[PBE force theorem, mean field] NiMnGe (F-43m), transition: Curie: mean-field Curie temperature from the magnetic force theorem = 939 K
[PBE force theorem, mean field] Co5Li (C2/m), transition: Curie: mean-field Curie temperature from the magnetic force theorem = 1719 K
[PBE force theorem, mean field] Bi5Mn4Sr (P-6m2), transition: Curie: mean-field Curie temperature from the magnetic force theorem = 602 K